compound	symmetry	method	vibrationally corrected r²SCAN volume at 300 K [Å^3/atom]
cubic BeTe	No. 216	r²SCAN+rVV10, at 300 K with vibrations	22.66